DFT results

- Sc2In2S in R-3m: PET-MAD-S 1.6 (machine-learned potential) volume of the unit cell (hexagonal axes, 15 atoms) 334.9 Å³, volume per atom 22.33 Å³
- vacancy-ordered double perovskite cesium chloroplatinate in No. 225: GGA-PBEsol volume of the unit cell (36 atoms) 1063 Å³, volume per atom 29.54 Å³
- K₃Pd₄F₁₂ in No. 123: r²SCAN volume of the unit cell (Z = 1) 296.6 Å³
- Al3GaS4Te2 in Cm: HSE volume of the unit cell 515.6 Å³, number of formula units Z 2, volume per atom 25.78 Å³